Task: estimate the r2SCAN result for BaCu3Sb2 (space group C2/m).
Answer: average interband ε₂ between 800 and 2500 nm 17

Q: What does r2SCAN give for Pd2Ag5Ga (space group No. 55)?
A: The average interband ε₂ between 800 and 2500 nm is 53.

Q: What does r2SCAN give for Zr6SnBi (space group Amm2)?
A: The average interband ε₂ between 800 and 2500 nm is 40.

Q: What does r2SCAN give for HfTi2Al (space group No. 63)?
A: The average interband ε₂ between 800 and 2500 nm is 46.

Q: What does r2SCAN give for Ba3Sn5 (space group No. 63)?
A: The average interband ε₂ between 800 and 2500 nm is 18.

Task: estimate the r2SCAN result for α-pentatantalum trisilicide.
Answer: average interband ε₂ between 800 and 2500 nm 41

Task: estimate the r2SCAN result for Sc3RuPd2Ge3 (space group Amm2).
Answer: average interband ε₂ between 800 and 2500 nm 24

Q: What does r2SCAN give for Mg2Pd5Au (space group No. 55)?
A: The average interband ε₂ between 800 and 2500 nm is 25.

Task: estimate the r2SCAN result for Hf2Rh3In (space group No. 123).
Answer: average interband ε₂ between 800 and 2500 nm 21

Task: estimate the r2SCAN result for Sr3Pt2Sn4 (space group No. 12).
Answer: average interband ε₂ between 800 and 2500 nm 19

Q: What does r2SCAN give for MoFeB2 (space group No. 38)?
A: The average interband ε₂ between 800 and 2500 nm is 34.

Q: What does r2SCAN give for Sc3Ni2Al7 (space group No. 166)?
A: The average interband ε₂ between 800 and 2500 nm is 25.

Task: estimate the r2SCAN result for Hf3TiRu4 (space group No. 47).
Answer: average interband ε₂ between 800 and 2500 nm 23

Task: estimate the r2SCAN result for Y2Ir2Zn (space group C2/c).
Answer: average interband ε₂ between 800 and 2500 nm 32

Task: estimate the r2SCAN result for TaW3Mo4 (space group No. 71).
Answer: average interband ε₂ between 800 and 2500 nm 30

Task: estimate the r2SCAN result for NaAlSi (space group No. 129).
Answer: average interband ε₂ between 800 and 2500 nm 2.1